C5H8NO3PS in P21/c; r2SCAN + spin-orbit coupling; spin splitting of the valence band: 0.00 meV; k-linear spin-splitting coefficient of the valence band: 0.00 eV Å; CB spin splitting: 0.00 meV; linear spin-splitting coefficient of the conduction band: 0.00 eV Å
CuP4Se3Cl in #14; r2SCAN + spin-orbit coupling; spin splitting of the valence band: 0.00 meV; k-linear spin-splitting coefficient of the valence band: 0.00 eV Å; CB spin splitting: 0.00 meV; linear spin-splitting coefficient of the conduction band: 0.00 eV Å
Cs2Tl3NpO6 in C2/m; r2SCAN + spin-orbit coupling; spin splitting of the valence band: 0.00 meV; k-linear spin-splitting coefficient of the valence band: 0.00 eV Å; CB spin splitting: 0.00 meV; linear spin-splitting coefficient of the conduction band: 0.00 eV Å
BaSr3Ca2Mo2O12 in #160; r2SCAN + spin-orbit coupling; spin splitting of the valence band: 0.00 meV; CB spin splitting: 0.00 meV
K4WO5 in #2; r2SCAN + spin-orbit coupling; spin splitting of the valence band: 0.00 meV; k-linear spin-splitting coefficient of the valence band: 0.00 eV Å; CB spin splitting: 0.00 meV; linear spin-splitting coefficient of the conduction band: 0.00 eV Å
Pb2O(SeO4) in C2/m; r2SCAN + spin-orbit coupling; spin splitting of the valence band: 0.00 meV; k-linear spin-splitting coefficient of the valence band: 0.00 eV Å; CB spin splitting: 0.00 meV; linear spin-splitting coefficient of the conduction band: 0.00 eV Å
C5H8N2O3 in P21; r2SCAN + spin-orbit coupling; spin splitting of the valence band: 0.00 meV; CB spin splitting: 0.00 meV
K2Na2HgP2 in R-3m; r2SCAN + spin-orbit coupling; spin splitting of the valence band: 0.00 meV; k-linear spin-splitting coefficient of the valence band: 0.00 eV Å; CB spin splitting: 0.00 meV; linear spin-splitting coefficient of the conduction band: 0.00 eV Å
CsRb2Br3 in #71; r2SCAN + spin-orbit coupling; spin splitting of the valence band: 0.00 meV; k-linear spin-splitting coefficient of the valence band: 0.00 eV Å; CB spin splitting: 0.00 meV; linear spin-splitting coefficient of the conduction band: 0.00 eV Å
thallium dihydrogen phosphate (TlH2PO4) in #2; r2SCAN + spin-orbit coupling; spin splitting of the valence band: 0.00 meV; k-linear spin-splitting coefficient of the valence band: 0.00 eV Å; CB spin splitting: 0.00 meV; linear spin-splitting coefficient of the conduction band: 0.00 eV Å
Rb2AgCdCl5 in #36; r2SCAN + spin-orbit coupling; spin splitting of the valence band: 110 meV; k-linear spin-splitting coefficient of the valence band: 0.51 eV Å; CB spin splitting: 0.00 meV
Zr2N2S in P-3m1; r2SCAN + spin-orbit coupling; spin splitting of the valence band: 0.00 meV; k-linear spin-splitting coefficient of the valence band: 0.00 eV Å; CB spin splitting: 0.00 meV; linear spin-splitting coefficient of the conduction band: 0.00 eV Å